Ba6Ni5O15 (R32) by optB88-vdW => total magnetic moment 2.13 μB per formula unit
Mn2NiPd5 (I4/mmm) by r2SCAN meta-GGA => net moment 10.51 μB/formula unit
BFe6Ge2 (P-62m) by GGA-PBEsol => net moment 12.49 μB per formula unit
HfMnPd2 (I4/mmm) by r2SCAN meta-GGA (remark: other calculations of this phase find no net moment) => net magnetic moment per formula unit 4.07 μB
LiMnO5P (C2/c) by r2SCAN meta-GGA => magnetic moment 0.00 μB per formula unit
double perovskite Ba2CoO6W by SCAN (remark: other calculations of this phase find no net moment) => net moment 3.0 μB/formula unit
NiRh5Se8 (F-43m) by r2SCAN meta-GGA => total spin moment 0.00 μB per formula unit
K6MgO4 (P6_3mc) by r2SCAN+rVV10 => total magnetic moment 0.00 μB per formula unit
half-Heusler NiSbTm by HSE06 hybrid DFT (remark: other calculations of this phase find no net moment) => net magnetic moment 1.95 μB/formula unit
AgNdPo2 (P2_12_12_1) by r2SCAN meta-GGA (remark: 4f moments left out) => net moment 0.00 μB/formula unit
AsGeIr (Pmn2_1) by r2SCAN+rVV10 => magnetic moment per formula unit 0.00 μB
Cu2NiSiO4 (P2/m) by r2SCAN meta-GGA (remark: other calculations of this phase find no net moment) => total spin moment 2.0 μB/formula unit
Co3FeNi2P4 (Pm) by GGA-PBEsol (remark: another spin order may be lower) => net moment 0.63 μB per formula unit
Sr3SnO4 (R3m) by r2SCAN meta-GGA => total magnetic moment 0.00 μB/formula unit
LaTiFe4Si4 (C2/m) by BLYP (remark: doubtful) => total spin moment per formula unit 0.01 μB
GeRbTe4Tl (I-4) by r2SCAN meta-GGA => total magnetic moment per formula unit 0.00 μB
CeHN (P4/nmm) by r2SCAN+rVV10 => total magnetic moment 0.00 μB/formula unit
KInSe2 (I4/mcm) by r2SCAN meta-GGA => magnetic moment 0.00 μB per formula unit
As6Ga6Hg2MgSe4Zn (Pm) by r2SCAN+rVV10 => total magnetic moment per formula unit 0.00 μB
Hf3P4 (R-3m) by r2SCAN+rVV10 => net magnetic moment 0.00 μB per formula unit
Gd7Lu2N7O3 (R3m) by r2SCAN meta-GGA (remark: the magnetic order is undecided) => total spin moment 49.00 μB per formula unit
LaHfTaO6 (Pna21) by HSE06 hybrid DFT => magnetic moment 0.00 μB/formula unit
BaW2P2 (Amm2) by GGA-PBE => magnetic moment 0.00 μB/formula unit
FeNaO4Ta (P4_322) by r2SCAN meta-GGA => total magnetic moment 0.00 μB per formula unit
Hf3Se8Te2V2 (P3m1) by PBE+D3(BJ) (remark: another spin order may be lower) => net magnetic moment 2.28 μB per formula unit
Rh2IrTe6 (C2/m) by r2SCAN meta-GGA => net moment per formula unit 0.00 μB
Mo6N36RbSi18Ta3 (Amm2) by r2SCAN meta-GGA => net moment 0.00 μB per formula unit
Co2AlSi2 (P-3m1) by r2SCAN meta-GGA => net moment per formula unit 0.00 μB
Ag2BiCu4O8 (P2/m) by r2SCAN meta-GGA => total spin moment per formula unit 0.00 μB
H4LaPt (Immm) by r2SCAN+rVV10 => magnetic moment 0.00 μB per formula unit
Co2In9Na (P6/mmm) by r2SCAN+rVV10 (remark: the magnetic order is undecided) => total spin moment 0.00 μB per formula unit
Ac2SeS2 (P-3m1) by r2SCAN+D4 => total spin moment 0.00 μB/formula unit